La₆NiRu₂ (C2/m, monoclinic) by r2SCAN => principal component of the electric field gradient at the nickel site -2.01 ×10²¹ V/m², Ni quadrupolar asymmetry parameter ηQ 0.52, size of the Ni NMR quadrupolar coupling CQ 7.87 MHz, Ni NQR frequency ν_NQR (highest line) 4.11 MHz, principal component of the electric field gradient at the ruthenium site -4.44 ×10²¹ V/m², Ru quadrupolar asymmetry parameter ηQ 0.48
Nb₃MoSe₈ (Pm, monoclinic) by r2SCAN+rVV10 => principal component of the electric field gradient at the molybdenum site -7.24 ×10²¹ V/m², Mo quadrupolar asymmetry parameter ηQ 0.28, size of the Mo NMR quadrupolar coupling CQ 3.85 MHz, Mo NQR frequency ν_NQR (highest line) 1.14 MHz
Mn6ZnP4 (P-6m2) by r2SCAN => principal component of the electric field gradient at the zinc site 0.54 ×10²¹ V/m², Zn quadrupolar asymmetry parameter ηQ 0.64, size of the Zn NMR quadrupolar coupling CQ 1.58 MHz, Zn NQR frequency ν_NQR (highest line) 0.444 MHz
SrCa7Co6Fe2O24 (Amm2) by r2SCAN+U => principal component of the electric field gradient at the strontium site 2.81 ×10²¹ V/m², Sr quadrupolar asymmetry parameter ηQ 0.97, size of the Sr NMR quadrupolar coupling CQ 20.7 MHz, Sr NQR frequency ν_NQR (highest line) 3.17 MHz, principal component of the electric field gradient at the iron site 1.62 ×10²¹ V/m², Fe quadrupolar asymmetry parameter ηQ 0.09
La₂Pt₆P (C2/m, monoclinic) by r2SCAN => principal component of the electric field gradient at the lanthanum site -1.14 ×10²¹ V/m², La quadrupolar asymmetry parameter ηQ 0.42, size of the La NMR quadrupolar coupling CQ 5.69 MHz, La NQR frequency ν_NQR (highest line) 1.20 MHz, principal component of the electric field gradient at the phosphorus site -1.21 ×10²¹ V/m², P quadrupolar asymmetry parameter ηQ 0.82
ScHf₃Fe₈ (R3m, rhombohedral) by r2SCAN => principal component of the electric field gradient at the scandium site 0.05 ×10²¹ V/m², Sc quadrupolar asymmetry parameter ηQ 0.00, size of the Sc NMR quadrupolar coupling CQ 0.266 MHz, Sc NQR frequency ν_NQR (highest line) 0.057 MHz
LiPa₂Br₁₁ (Ibam, orthorhombic) by r2SCAN+rVV10 => principal component of the electric field gradient at the lithium site 0.143 ×10²¹ V/m², Li quadrupolar asymmetry parameter ηQ 0.33, size of the Li NMR quadrupolar coupling CQ 0.138 MHz, Li NQR frequency ν_NQR (highest line) 0.070 MHz, principal component of the electric field gradient at the protactinium site 17.8 ×10²¹ V/m², Pa quadrupolar asymmetry parameter ηQ 0.45
MoSnSb (Fddd, orthorhombic) by r2SCAN => principal component of the electric field gradient at the antimony site -18.2 ×10²¹ V/m², Sb quadrupolar asymmetry parameter ηQ 0.06, size of the Sb NMR quadrupolar coupling CQ 239 MHz, Sb NQR frequency ν_NQR (highest line) 71.8 MHz